DFT results

Within DD-RSH-CAM with spin-orbit coupling, ZnC4H2O4·2H2O [P2_1/c] is found to have a calculated energy by which the lowest direct gap exceeds the band gap with the DD-RSH-CAM functional of 0.00 eV.